Task: estimate the r2SCAN+D3(BJ) result for a sheet of HfSeTe (P-3m1) (5 layers).
Answer: cleavage energy 0.35 J/m2

Task: estimate the HSE06+D3 result for a two-dimensional (2D) nanosheet of TiPtSe4 (C2/m) (1 layer).
Answer: cleavage energy 0.30 J/m2

Q: What does rVV10 give for a two-dimensional (2D) nanosheet of GeAsSe (C2/m) (5 layers)?
A: The cleavage energy is 0.47 J/m2.

Task: estimate the r2SCAN+D3(BJ) result for a two-dimensional (2D) nanosheet of In2SeS (Pmn2_1) (3 layers).
Answer: cleavage energy 0.26 J/m2